amorphous indium-germanium-selenium (5 at.% In, 36 at.% Ge and 59 at.% Se) / r²SCAN+rVV10 (remark: a learned potential made the glass; this method failed its lab check; its conductivities tend to be low) / Allen–Feldman κ at 100 K: 0.158 W/(m·K) / Allen–Feldman κ at 150 K: 0.169 W/(m·K) / Allen–Feldman κ at 200 K: 0.174 W/(m·K) / Allen–Feldman κ at 250 K: 0.177 W/(m·K) / Allen–Feldman κ at 400 K: 0.180 W/(m·K) / Allen–Feldman κ at 500 K: 0.181 W/(m·K)
InCuLa (P-62m) / r²SCAN / u_rms of La along c at 298 K: 0.100 angstrom / √⟨u_⊥c²⟩ of La at 298 K: 0.097 angstrom / u_rms of Cu along c at 298 K: 0.113 angstrom / √⟨u_⊥c²⟩ of Cu at 298 K: 0.114 angstrom / u_rms of In along c at 298 K: 0.098 angstrom / √⟨u_⊥c²⟩ of In at 298 K: 0.095 angstrom
B35 SnCo(10-13) surface / r²SCAN / E_surf: 1.18 J m⁻²
IrRbS2 (R-3m) / G0W0 with spin-orbit coupling / calculated band gap: 2.20 eV
CdGaON (Pca21) / DD-r²SCANH with spin-orbit coupling / calculated band gap: 1.99 eV
PbFCl-type LaSF, +0.5% biaxial strain in the (001) plane / mBJ / directional harmonic mean hole mass ⟨1/mh*⟩⁻¹: 1.283 m0
MnTlLiBr6 (P312) / r²SCAN+U+rVV10 / energy above the ground-state hull: 51 meV/atom / theoretical density: 5.16 g/cm^3 / ΔEf with SOC: -1.000 eV atom⁻¹
NbNd2KO6 (C2/m), at 600 K / r²SCAN / κL: 2.4 W/(m·K) / lattice contribution to thermal conductivity in the isotopically pure limit: 2.4 W/(m·K) / lattice thermal conductivity κL for 100 nm grains: 2.0 W/(m·K) / lattice component of thermal diffusivity: 0.92 mm²/s / ρc_v: 2.57 MJ/(m³ K) / heat-capacity-weighted anharmonic phonon linewidth as a percentage of frequency: 5.4
Pb4Au3Th3 (I-43d) / r²SCAN / calculated band gap in the presence of spin-orbit coupling: 0.00 eV
ordered MnTe0.5Se1.5 (P-3m1) / r²SCAN+rVV10 / tellurium site moment: -0.22 μB / selenium site moment: -0.18 μB
ULi2I6 (P-31c) / r²SCAN+rVV10 / net magnetization: 0.00 μ_B/atom
1T-PtS2 (P-3m1), at 600 K / r²SCAN+rVV10 / a-axis phonon thermal conductivity κph: 57 W/(m·K) / lattice thermal conductivity along [010]: 57 W/(m·K) / c-axis phonon thermal conductivity kph: 2.1 W/(m·K)
PuTlTe2 (R-3m) / r²SCAN+rVV10 / compression modulus: 33 GPa
HfSn3S3Se5 (P3m1) / r²SCANh / calculated band gap: 1.49 eV
AgAuZr2 (Pmm2) / PET-OMat-S (machine-learned potential) / atomic volume: 19.8 Å³ per atom
Cs3Cr2Se4 (C2/c) / r²SCAN+rVV10 / atomic volume: 33.6 Å³ per atom
ZnTe/Hg0.5Cd0.375Mg0.125S0.5625Te0.4375 on ZnTe(001) / HSE06+SOC / CBO (Hg0.5Cd0.375Mg0.125S0.5625Te0.4375 relative to ZnTe): -1.462 eV / VBO (ZnTe relative to Hg0.5Cd0.375Mg0.125S0.5625Te0.4375): 0.256 eV / calculated band gap Eg of ZnTe: 1.989 eV / calculated band gap Eg of Hg0.5Cd0.375Mg0.125S0.5625Te0.4375: 0.782 eV
B2S2O9 (C2), +1% biaxial strain in the (001) plane / DFT-LDA (remark: doubtful) / directional harmonic mean hole mass ⟨1/mh*⟩⁻¹: 2.992 m0
PtGeSe3 (C2/m) / r²SCAN+rVV10 shifted to the HSE06 gap / refractive index at 589 nm normal to the bc plane: 3.36 / refractive index at 589 nm for light polarized along b: 3.54 / n (E ∥ c, λ = 589 nm): 3.66
AsPO4 (P2_1/m) / HSE / calculated band gap: 6.14 eV
ordered Hg0.2Mg0.8S (I-4), +1.5% uniaxial strain along [110] / HSE / electron effective mass m*: 0.28 m0
HfAgF5 (Immm) / HSE / calculated band gap: 4.83 eV
Zn3Pt2NiZr3 (P-62m) / r²SCAN / Vzz(Zr): -3.85 ×10²¹ V/m² / Zr quadrupolar asymmetry parameter ηQ: 0.88 / Zr quadrupolar coupling magnitude: 16.4 MHz / highest-frequency Zr NQR line: 4.42 MHz / Vzz(Ni): 1.11 ×10²¹ V/m² / Ni quadrupolar asymmetry parameter ηQ: 0.00
NbO2F (Amm2) / r²SCAN shifted to the HSE06 gap / n(0): 2.06 / high-frequency dielectric constant: 4.26 / refractive index at a wavelength of 589 nm: 2.16 / zero-frequency electronic birefringence Δn(0): 0.357 / Δn(589 nm): 0.425 / Abbe number Vd: 14
YCa3 (P-6m2) / r²SCAN / net magnetization: 0.00 μ_B/atom
Pt4PdRh3 (I4/mmm) / r²SCAN / interband contribution to ε2 at 0.5 eV: 194 / interband contribution to ε2 at 0.75 eV: 88 / interband contribution to ε2 at 1 eV: 59 / interband contribution to ε2 at 1.25 eV: 44 / interband contribution to ε2 at 1.5 eV: 36 / interband contribution to ε2 at 2 eV: 25
SnIn2Ag2S6 (C2/m) / r²SCAN / band gap pressure coefficient: -341 meV/GPa / calculated ∂Eg/∂(ln V): 8.44 eV / modulus of hydrostatic compression: 24.7 GPa
IrCr3N(1 1 0) surface (Pm-3m), terminated by half a plane of Cr over CrIrN / r²SCAN / work function: 3.86 eV
Sn4SrSe8 (R-3m) / r²SCAN+rVV10 / Vzz(Sr): -5.94 ×10²¹ V/m² / Sr quadrupolar asymmetry parameter ηQ: 0.00 / Sr quadrupolar coupling magnitude: 43.8 MHz / highest-frequency Sr NQR line: 7.30 MHz
ordered Hf0.5Zr0.5O2 (Pc), La–Sr defect pair (La_Hf–Sr_Hf), an ordered alloy / HSE (remark: the host may rearrange around La_Hf–Sr_Hf(+1); the host may rearrange around Sr_Hf(+1)) / binding energy of the complex for La_Hf⁰ + Sr_Hf⁺ ⇌ (La_Hf-Sr_Hf)⁺ (positive if bound): 0.18 eV
Ga5RhNi4 (P4/mmm) / r²SCAN / atomic volume: 12.3 Å³ per atom
CsAlS2O8 (P-3m1), positive charge carriers (holes) / HSE06+SOC / thermoelectric power (TEP) at 300 K with doping of 1e+18 per cubic centimetre: 798 μV K⁻¹ / thermoelectric power (TEP) at 300 K with doping of 1e+19 per cubic centimetre: 600 μV K⁻¹ / thermoelectric power (TEP) at 300 K with doping of 1e+20 per cubic centimetre: 402 μV K⁻¹ / thermoelectric power (TEP) at 300 K with doping of 1e+21 per cubic centimetre: 207 μV K⁻¹